Simulation summary

r2SCAN predicts that 2H-Ag has a cell volume (2 atoms) of 34.67 Å³.
r2SCAN+rVV10 gives MnRuO3 [P-1] a cell volume (Z = 2) of 103.0 Å³.
SCAN gives CaMg2S3 [P-3m1] a cell volume (6 atoms) of 115.0 Å³.
r2SCAN+U+rVV10 predicts that Co2IBr2Cl [P222_1] has a cell volume of 358.4 Å³, a number of atoms in the cell of 12 and a volume per atom of 29.87 Å³.
PET-OMat-S (machine-learned potential) gives In2GaP3 [I-4m2] a cell volume of 293.9 Å³ and a number of formula units Z of 2.
r2SCAN predicts that o-HfO2 [Pca2_1] has a cell volume (12 atoms) of 131.7 Å³ and a volume per atom of 10.98 Å³.
r2SCAN predicts that ZrN [P63/mmc] has a cell volume of 48.27 Å³ and a number of formula units Z of 2.
r2SCAN gives Zr2WSi6 [C222] a cell volume (Z = 2) of 276.4 Å³.
r2SCAN predicts that Ru3Ni5Ge2Si2 [P3m1] has a cell volume (12 atoms) of 144.1 Å³ and a volume per atom of 12.01 Å³.
PBE gives Mg4SSe2Te [P3m1] a cell volume of 220.8 Å³ and a number of formula units Z of 1.
r2SCAN+SOC predicts that SrCuZnGa2 [I-4m2] has a cell volume (10 atoms) of 195.1 Å³ and a volume per atom of 19.51 Å³.
r2SCAN predicts that Ag2GaAlTe4 [I-42m] has a cell volume of 491.5 Å³ and a number of formula units Z of 2.
PET-OMat-S (machine-learned potential) predicts that MoNiAg2Al6 [Amm2] has a cell volume of 306.3 Å³ and a number of atoms in the cell of 20.
PBEsol predicts that WTiC2 [P-6m2] has a cell volume of 46.95 Å³, a number of atoms in the cell of 4 and a volume per atom of 11.74 Å³.
LDA gives ordered GaP0.4As0.6 [I-4m2] a cell volume (20 atoms) of 421.6 Å³.
MACE-MPA-0+D3(BJ) (machine-learned potential) predicts that Cu2SnS3 [Cc] has a cell volume (Z = 4) of 466.8 Å³.
r2SCAN gives Nb15VN20 [Cm] a cell volume (Z = 2) of 804.2 Å³ and a volume per atom of 11.17 Å³.
PET-OMat-S (machine-learned potential) predicts that Hf5Ti3Cr6 [Pm] has a cell volume of 229.4 Å³, a number of formula units Z of 1 and a volume per atom of 16.39 Å³.
PBEsol predicts that In2GaAlN4 [P2_1] has a cell volume of 208.1 Å³ and a number of formula units Z of 2.
PBEsol predicts that Zr4Si4Se3S [I4mm] has a cell volume of 425.4 Å³ and a number of formula units Z of 2.
MACE-MPA-0 (machine-learned potential) gives TaTe4 [P4/mcc] a cell volume (10 atoms) of 297.7 Å³.
MS0 predicts that AuIn [I4_1/amd] has a cell volume of 156.4 Å³ and a number of formula units Z of 4.
PBEsol gives HfMoO4 [I4_1/amd] a cell volume (Z = 4) of 246.1 Å³.
PBEsol+D3 gives SrMgO2 [P3_121] a cell volume of 181.5 Å³ and a number of formula units Z of 3.
r2SCAN+rVV10 gives RbInSBr2 [Cmce] a cell volume of 1301 Å³ and a number of atoms in the cell of 40.
SevenNet-l3i5 (machine-learned potential) predicts that BaNiSi [P4/nmm] has a cell volume (6 atoms) of 167.3 Å³.
PET-OMat-S (machine-learned potential) predicts that Pd3AuCu4 [Pmm2] has a cell volume of 111.9 Å³, a number of atoms in the cell of 8 and a volume per atom of 13.99 Å³.
r2SCAN gives Rb4RhO4 [I4/m] a cell volume of 424.6 Å³, a number of formula units Z of 2 and a volume per atom of 23.59 Å³.
r2SCAN predicts that CaAgAsO4 [Cmcm] has a cell volume of 388.1 Å³ and a number of formula units Z of 4.
r2SCAN gives Zr3RuIr2Ga3 [P-62m] a cell volume (9 atoms) of 152.1 Å³.
HSE06 predicts that MgCdBeZnS4 [I-4] has a cell volume of 323.2 Å³, a number of atoms in the cell of 16 and a volume per atom of 20.20 Å³.
PBE+D3(BJ) predicts that ordered GaSe0.75S0.25 [P-6m2] has a cell volume of 378.0 Å³ and a number of atoms in the cell of 16.